Computed values

compound & space group & case & method & result \\
\hline
Sr4Nb2O9 & P63/m, no. 176 & H_i defect & r2SCAN with HSE06 band edges & ZPL position for hole capture by a center of charge -1 3.28 eV; reorganization energy for hole capture by the q = -1 defect 2.23 eV; free-to-bound emission peak (radiative hole capture, initial q = -1) 1.04 eV; emission bandwidth at 300 K for hole capture by a center of charge -1 0.83 eV \\
chalcopyrite CdGeP2 & I-42d & P on Cd's site & r2SCAN with HSE06 band edges & ZPL position for hole capture by a center of charge 0 0.86 eV; reorganization energy for hole capture by the q = 0 defect 0.37 eV; ⟨ħω⟩ (h⁺ capture, initial q = 0) 22 meV; lower bound on the HR factor for hole capture at charge 0 16.8; classical barrier ΔE_b for non-radiative hole capture in the 0 charge state 0.17 eV; free-to-bound emission peak (radiative hole capture, initial q = 0) 0.50 eV \\